{"formula": "Cu2BeSnTe4", "sg": "I-4", "xc": "HSE06+SOC", "thermopower S (undoped, a direction, 300 K) [μV K⁻¹]": -167, "thermopower S (undoped, a direction, 600 K) [μV K⁻¹]": -112, "thermopower S (undoped, a direction, 900 K) [μV K⁻¹]": -69, "intrinsic c-axis thermopower at room temperature [μV K⁻¹]": -193, "intrinsic c-axis thermopower at 600 K [μV K⁻¹]": -54, "intrinsic c-axis thermopower at 900 K [μV K⁻¹]": 8}
{"formula": "Hg2GeSe4", "sg": "I-4", "xc": "r²SCAN+SOC", "remark": "The undoped crystal's own electrons and holes change the coefficient by 10 μV/K or more up to 10¹⁹ per cm³ at 900 K, and the second set's often at heavier doping and lower temperature too. Those values hang on the gap, and on giving electrons and holes the same relaxation time. r2SCAN usually makes a gap too narrow. HSE06 gives these bands a gap of 1.14 eV", "intrinsic Seebeck coefficient at 600 K [μV K⁻¹]": -449, "intrinsic Seebeck coefficient at 900 K [μV K⁻¹]": -299}
{"formula": "CdSbP", "sg": "C2", "xc": "r²SCAN+SOC", "remark": "The undoped crystal's own electrons and holes change the coefficient by 10 μV/K or more up to 10¹⁸ per cm³ at 600 K and up to 10¹⁹ at 900 K, and the second set's often at heavier doping and lower temperature too. Those values hang on the gap, and on giving electrons and holes the same relaxation time. r2SCAN usually makes a gap too narrow. HSE06 gives these bands a gap of 0.69 eV", "intrinsic Seebeck coefficient at room temperature [μV K⁻¹]": 173, "intrinsic Seebeck coefficient at 600 K [μV K⁻¹]": 59, "intrinsic Seebeck coefficient at 900 K [μV K⁻¹]": 0}
{"formula": "D022 VAl3", "sg": "I4/mmm", "xc": "r²SCAN+SOC", "remark": "The undoped crystal's own electrons and holes change the coefficient by 10 μV/K or more up to 10²¹ per cm³ at 300 K, up to 10²¹ at 600 K and up to 10²¹ at 900 K, and the second set's often at heavier doping and lower temperature too. Those values hang on the overlap, and on giving electrons and holes the same relaxation time. HSE06 gives these bands no gap", "intrinsic Seebeck coefficient at room temperature [μV K⁻¹]": 2, "intrinsic Seebeck coefficient at 600 K [μV K⁻¹]": 3, "intrinsic Seebeck coefficient at 900 K [μV K⁻¹]": 5}
{"formula": "SnSe5", "sg": "C2/m", "xc": "HSE06+SOC", "intrinsic Seebeck coefficient at 600 K [μV K⁻¹]": -211, "intrinsic Seebeck coefficient at 900 K [μV K⁻¹]": -190}
{"formula": "CaBi2O5", "sg": "Cmcm", "xc": "HSE06+SOC", "intrinsic c-axis thermopower at room temperature [μV K⁻¹]": -3, "intrinsic c-axis thermopower at 600 K [μV K⁻¹]": -5, "intrinsic c-axis thermopower at 900 K [μV K⁻¹]": -7}
{"formula": "PtSe", "sg": "P42/mmc", "xc": "HSE06+SOC", "intrinsic Seebeck coefficient at 600 K [μV K⁻¹]": 119, "intrinsic Seebeck coefficient at 900 K [μV K⁻¹]": 26}
{"formula": "Ge3Te2Se", "sg": "C2/m", "xc": "r²SCAN+SOC", "remark": "The undoped crystal's own electrons and holes change the coefficient by 10 μV/K or more up to 10¹⁸ per cm³ at 300 K, up to 10¹⁹ at 600 K and up to 10²⁰ at 900 K, and the second set's often at heavier doping and lower temperature too. Those values hang on the gap, and on giving electrons and holes the same relaxation time. r2SCAN usually makes a gap too narrow. HSE06 gives these bands a gap of 0.31 eV", "intrinsic Seebeck coefficient along the direction of highest electrical conductivity at room temperature [μV K⁻¹]": 113, "intrinsic Seebeck coefficient along the direction of highest electrical conductivity at 600 K [μV K⁻¹]": 63, "intrinsic Seebeck coefficient along the direction of highest electrical conductivity at 900 K [μV K⁻¹]": 54, "Seebeck coefficient S of the undoped material at room temperature along the axis of second-highest conductivity [μV K⁻¹]": 127, "Seebeck coefficient S of the undoped material at 600 K along the axis of second-highest conductivity [μV K⁻¹]": 72, "Seebeck coefficient S of the undoped material at 900 K along the axis of second-highest conductivity [μV K⁻¹]": 50}
{"formula": "Sr5Bi2O2", "sg": "P4/mmm", "xc": "HSE06+SOC", "intrinsic Seebeck coefficient at 600 K [μV K⁻¹]": -20, "intrinsic Seebeck coefficient at 900 K [μV K⁻¹]": -23}
{"formula": "Ba3V2S8", "sg": "R-3m", "xc": "r²SCAN+SOC", "thermopower S (undoped, a direction, 900 K) [μV K⁻¹]": 634, "intrinsic c-axis thermopower at 900 K [μV K⁻¹]": 291}
{"formula": "TaN", "sg": "I41md", "xc": "HSE06+SOC", "intrinsic Seebeck coefficient at 600 K [μV K⁻¹]": 245, "intrinsic Seebeck coefficient at 900 K [μV K⁻¹]": 155}
{"formula": "Ag2CdSiSe4", "sg": "I-42m", "xc": "r²SCAN+SOC", "remark": "The undoped crystal's own electrons and holes change the coefficient by 10 μV/K or more up to 10¹⁹ per cm³ at 900 K, and the second set's often at heavier doping and lower temperature too. Those values hang on the gap, and on giving electrons and holes the same relaxation time. r2SCAN usually makes a gap too narrow. HSE06 gives these bands a gap of 1.40 eV", "intrinsic Seebeck coefficient at 600 K [μV K⁻¹]": -492, "intrinsic Seebeck coefficient at 900 K [μV K⁻¹]": -334}
{"formula": "Mg2Ir5AlB2", "sg": "P4/mbm", "xc": "r²SCAN+SOC", "remark": "The undoped crystal's own electrons and holes change the coefficient by 10 μV/K or more up to 10²¹ per cm³ at 300 K, up to 10²¹ at 600 K and up to 10²¹ at 900 K, and the second set's often at heavier doping and lower temperature too. Those values hang on the overlap, and on giving electrons and holes the same relaxation time. r2SCAN can close a real gap", "thermopower S (undoped, a direction, 300 K) [μV K⁻¹]": -5, "thermopower S (undoped, a direction, 600 K) [μV K⁻¹]": -11, "thermopower S (undoped, a direction, 900 K) [μV K⁻¹]": -13, "intrinsic c-axis thermopower at room temperature [μV K⁻¹]": 14, "intrinsic c-axis thermopower at 600 K [μV K⁻¹]": 22, "intrinsic c-axis thermopower at 900 K [μV K⁻¹]": 28}
{"formula": "Ba4RhSbO8", "sg": "Cmmm", "xc": "r²SCAN+SOC", "remark": "The undoped crystal's own electrons and holes change the coefficient by 10 μV/K or more up to 10¹⁹ per cm³ at 600 K and up to 10²⁰ at 900 K, and the second set's often at heavier doping and lower temperature too. Those values, of which some even have their sign reversed, hang on the gap, and on giving electrons and holes the same relaxation time. r2SCAN usually makes a gap too narrow. HSE06 gives these bands a gap of 1.84 eV", "intrinsic c-axis thermopower at room temperature [μV K⁻¹]": -710, "intrinsic c-axis thermopower at 600 K [μV K⁻¹]": -429, "intrinsic c-axis thermopower at 900 K [μV K⁻¹]": -323}
{"formula": "Cd4TeSeS2", "sg": "I-42m", "xc": "r²SCAN+SOC", "remark": "The undoped crystal's own electrons and holes change the coefficient by 10 μV/K or more up to 10¹⁸ per cm³ at 900 K, and the second set's often at heavier doping and lower temperature too. Those values hang on the gap, and on giving electrons and holes the same relaxation time. r2SCAN usually makes a gap too narrow. HSE06 gives these bands a gap of 1.44 eV", "intrinsic Seebeck coefficient at 600 K [μV K⁻¹]": -629, "intrinsic Seebeck coefficient at 900 K [μV K⁻¹]": -420}
{"formula": "Ag2CdSnS4", "sg": "I-42m", "xc": "r²SCAN+SOC", "remark": "The undoped crystal's own electrons and holes change the coefficient by 10 μV/K or more up to 10¹⁸ per cm³ at 600 K and up to 10¹⁹ at 900 K, and the second set's often at heavier doping and lower temperature too. Those values, of which some even have their sign reversed, hang on the gap, and on giving electrons and holes the same relaxation time. r2SCAN usually makes a gap too narrow. HSE06 gives these bands a gap of 1.31 eV", "intrinsic Seebeck coefficient at 600 K [μV K⁻¹]": -383, "intrinsic Seebeck coefficient at 900 K [μV K⁻¹]": -254}
{"formula": "BiGeTe3", "sg": "P-31m", "xc": "r²SCAN+SOC", "remark": "The undoped crystal's own electrons and holes change the coefficient by 10 μV/K or more up to 10¹⁸ per cm³ at 300 K, up to 10¹⁹ at 600 K and up to 10²⁰ at 900 K, and the second set's often at heavier doping and lower temperature too. Those values, of which some even have their sign reversed, hang on the gap, and on giving electrons and holes the same relaxation time. r2SCAN usually makes a gap too narrow. HSE06 gives these bands a gap of 0.08 eV", "intrinsic Seebeck coefficient at room temperature [μV K⁻¹]": -81, "intrinsic Seebeck coefficient at 600 K [μV K⁻¹]": -67, "intrinsic Seebeck coefficient at 900 K [μV K⁻¹]": -53}
{"formula": "Ba2Ag2ZnO2Se2", "sg": "Cmce", "xc": "r²SCAN+SOC", "intrinsic Seebeck coefficient at 900 K [μV K⁻¹]": -514}
{"formula": "ZrOsSi", "sg": "Pnma", "xc": "HSE06+SOC", "thermopower S (undoped, a direction, 300 K) [μV K⁻¹]": -158, "thermopower S (undoped, a direction, 600 K) [μV K⁻¹]": -146, "thermopower S (undoped, a direction, 900 K) [μV K⁻¹]": -144, "undoped b-axis Seebeck coefficient at room temperature [μV K⁻¹]": -99, "undoped b-axis Seebeck coefficient at 600 K [μV K⁻¹]": -35, "undoped b-axis Seebeck coefficient at 900 K [μV K⁻¹]": 34}
{"formula": "Cu2HgGeTe2Se2", "sg": "C2", "xc": "r²SCAN+SOC", "remark": "The undoped crystal's own electrons and holes change the coefficient by 10 μV/K or more up to 10¹⁹ per cm³ at 300 K, up to 10²⁰ at 600 K and up to 10²⁰ at 900 K, and the second set's often at heavier doping and lower temperature too. Those values, of which some even have their sign reversed, hang on the overlap, and on giving electrons and holes the same relaxation time. r2SCAN can close a real gap. HSE06 gives these bands a gap of 0.34 eV", "intrinsic Seebeck coefficient at room temperature [μV K⁻¹]": -59, "intrinsic Seebeck coefficient at 600 K [μV K⁻¹]": -67, "intrinsic Seebeck coefficient at 900 K [μV K⁻¹]": -62}
{"formula": "Pd5SnSi", "sg": "P4/mmm", "xc": "r²SCAN+SOC", "remark": "The undoped crystal's own electrons and holes change the coefficient by 10 μV/K or more up to 10²⁰ per cm³ at 300 K, up to 10²¹ at 600 K and up to 10²¹ at 900 K, and the second set's often at heavier doping and lower temperature too. Those values hang on the overlap, and on giving electrons and holes the same relaxation time", "intrinsic Seebeck coefficient at room temperature [μV K⁻¹]": 4, "intrinsic Seebeck coefficient at 600 K [μV K⁻¹]": 7, "intrinsic Seebeck coefficient at 900 K [μV K⁻¹]": 9}
{"formula": "Zn2Ni3O8", "sg": "C2/m", "xc": "r²SCAN+U+SOC", "remark": "The undoped crystal's own electrons and holes change the coefficient by 10 μV/K or more up to 10¹⁹ per cm³ at 900 K, and the second set's often at heavier doping and lower temperature too. Those values hang on the gap, and on giving electrons and holes the same relaxation time. HSE06 gives these bands a gap of 2.32 eV", "intrinsic Seebeck coefficient along the direction of highest electrical conductivity at 600 K [μV K⁻¹]": 192, "intrinsic Seebeck coefficient along the direction of highest electrical conductivity at 900 K [μV K⁻¹]": 146, "Seebeck coefficient S of the undoped material at 600 K along the axis of second-highest conductivity [μV K⁻¹]": -640, "Seebeck coefficient S of the undoped material at 900 K along the axis of second-highest conductivity [μV K⁻¹]": -472, "intrinsic Seebeck coefficient along the least conductive principal axis at 600 K [μV K⁻¹]": -591, "intrinsic Seebeck coefficient along the least conductive principal axis at 900 K [μV K⁻¹]": -393}
{"formula": "RhAs2", "sg": "P21/c", "xc": "r²SCAN+SOC", "remark": "The undoped crystal's own electrons and holes change the coefficient by 10 μV/K or more up to 10¹⁹ per cm³ at 600 K and up to 10²⁰ at 900 K, and the second set's often at heavier doping and lower temperature too. Those values hang on the gap, and on giving electrons and holes the same relaxation time. r2SCAN usually makes a gap too narrow. HSE06 gives these bands a gap of 0.68 eV", "intrinsic Seebeck coefficient along the least conductive principal axis at room temperature [μV K⁻¹]": -82, "intrinsic Seebeck coefficient along the least conductive principal axis at 600 K [μV K⁻¹]": -45, "intrinsic Seebeck coefficient along the least conductive principal axis at 900 K [μV K⁻¹]": 43}
{"formula": "BaIn", "sg": "Cmcm", "xc": "r²SCAN+SOC", "remark": "The undoped crystal's own electrons and holes change the coefficient by 10 μV/K or more up to 10²¹ per cm³ at 300 K, up to 10²¹ at 600 K and up to 10²¹ at 900 K, and the second set's often at heavier doping and lower temperature too. Those values, of which some even have their sign reversed, hang on the overlap, and on giving electrons and holes the same relaxation time. r2SCAN can close a real gap. HSE06 gives these bands no gap", "intrinsic c-axis thermopower at room temperature [μV K⁻¹]": 0, "intrinsic c-axis thermopower at 600 K [μV K⁻¹]": -6, "intrinsic c-axis thermopower at 900 K [μV K⁻¹]": -14}
{"formula": "Rh2TeO6", "sg": "P42/mnm", "xc": "HSE06+SOC", "thermopower S (undoped, a direction, 900 K) [μV K⁻¹]": -712, "intrinsic c-axis thermopower at 900 K [μV K⁻¹]": -328}
{"formula": "Ga3AlSb4", "sg": "P-43m", "xc": "HSE06+SOC", "intrinsic Seebeck coefficient at 600 K [μV K⁻¹]": -267, "intrinsic Seebeck coefficient at 900 K [μV K⁻¹]": -204}
{"formula": "BaCdAsF", "sg": "P4/nmm", "xc": "r²SCAN+SOC", "thermopower S (undoped, a direction, 600 K) [μV K⁻¹]": -442, "thermopower S (undoped, a direction, 900 K) [μV K⁻¹]": -286, "intrinsic c-axis thermopower at 600 K [μV K⁻¹]": -1098, "intrinsic c-axis thermopower at 900 K [μV K⁻¹]": -758}
{"formula": "BaSmCuS3", "sg": "Cmcm", "xc": "r²SCAN+SOC", "thermopower S (undoped, a direction, 900 K) [μV K⁻¹]": -478, "undoped b-axis Seebeck coefficient at 900 K [μV K⁻¹]": -506, "intrinsic c-axis thermopower at 900 K [μV K⁻¹]": -333}
{"formula": "W2MoTe4Se2", "sg": "P3m1", "xc": "HSE06+SOC", "thermopower S (undoped, a direction, 300 K) [μV K⁻¹]": -189, "thermopower S (undoped, a direction, 600 K) [μV K⁻¹]": -129, "thermopower S (undoped, a direction, 900 K) [μV K⁻¹]": -123}
{"formula": "Bi3ScO7", "sg": "C2221", "xc": "HSE06+SOC", "thermopower S (undoped, a direction, 300 K) [μV K⁻¹]": -276, "thermopower S (undoped, a direction, 600 K) [μV K⁻¹]": -184, "thermopower S (undoped, a direction, 900 K) [μV K⁻¹]": -129, "undoped b-axis Seebeck coefficient at room temperature [μV K⁻¹]": 24, "undoped b-axis Seebeck coefficient at 600 K [μV K⁻¹]": 56, "undoped b-axis Seebeck coefficient at 900 K [μV K⁻¹]": 53}
{"formula": "TlBiTe2", "sg": "R-3m", "xc": "HSE06+SOC", "intrinsic Seebeck coefficient at room temperature [μV K⁻¹]": 53, "intrinsic Seebeck coefficient at 600 K [μV K⁻¹]": 10, "intrinsic Seebeck coefficient at 900 K [μV K⁻¹]": -3}
{"formula": "Cs2Pt3Se4", "sg": "Fmmm", "xc": "r²SCAN+SOC", "intrinsic Seebeck coefficient at 900 K [μV K⁻¹]": -286}